| compound | space group | method | result |
|---|---|---|---|
| MgRh2Sb | P4/mmm | r²SCAN | interband part of Im ε(ω) at a photon energy of 0.5 eV 20; interband part of Im ε(ω) at a photon energy of 0.75 eV 24; interband part of Im ε(ω) at a photon energy of 1 eV 16; interband part of Im ε(ω) at a photon energy of 1.25 eV 19; interband part of Im ε(ω) at a photon energy of 1.5 eV 16; interband part of Im ε(ω) at a photon energy of 2 eV 15 |
| NiGe2 | Cmce | r²SCAN | interband part of Im ε(ω) at a photon energy of 3 eV 20; interband part of Im ε(ω) at a photon energy of 5 eV 12 |